DFT results

Q: What does DFT-r2SCAN give for KCu3S2 (P-3m1) (element: K)?
A: The lowest r2SCAN phonon frequency among zone-center optical and cell-doubling modes is 37 cm-1.